Computed values

crystal, space group, system, method, DOS within ~0.2 eV of EF [states/eV per atom], E_strained − E_unstrained [meV atom⁻¹], mean in-plane stress (negative in compression) [GPa]
Mo2SnSe6, Cm, biaxially strained by -0.8% in the (001) plane, r2SCAN+D3(BJ), 0.281, 0.976, -0.735